DFT results

AgAsPt₅ in P4/mmm; r2SCAN; shear modulus 55.6 GPa; Young's modulus 153 GPa; Poisson ratio 0.38; density 17 g/cm³; hydrostatic bulk modulus 206 GPa; universal anisotropy index 0.67
Cd2Ge2AsP3 in C2; r2SCAN; highest mode slope 8.1 cm-1/GPa; highest mode Gruneisen parameter 1.52; least Gruneisen parameter of modes from 50 cm-1 -1.4; bulk modulus 70 GPa